tetradymite-type Hf2PTe2 in R-3m by r2SCAN+D3(BJ) → unit-cell volume (hexagonal axes, 15 atoms) 369.3 Å³